Computed values

- orthorhombic MgZnPtO4 (space group Imma, no. 74), temperature: 300, grain: 20: Boltzmann equation in PET-MAD, on a structure that the potential relaxed and DFT didn't average lattice thermal conductivity at 300 K from the Boltzmann transport equation with a machine-learned potential 27.22 W/(m·K), lattice contribution to the thermal conductivity at 300 K, maximum over all directions (Boltzmann transport, machine-learnt potential) 36.66 W/(m·K), MLIP-BTE phonon thermal conductivity at 300 K, minimised over all directions 20.47 W/(m·K), lattice thermal conductivity anisotropy ratio κ_max/κ_min at 300 K (BTE, machine-learned potential) 1.79, mean lattice contribution to the thermal conductivity at 300 K with all elements monoisotopic (Boltzmann equation, machine-learnt potential) 27.85 W/(m·K), average phonon linewidth as a percentage of frequency at 300 K from a BTE calculation with a machine learning potential (MLP) 1.0 %
- monoclinic CaMnInO4 (space group C2, no. 5): r²SCAN maximum local magnetic moment 3.22 μ_B, net magnetization 0.00 T, energetic preference for ferromagnetism over the lowest-lying alternative ordering -11 meV per magnetic atom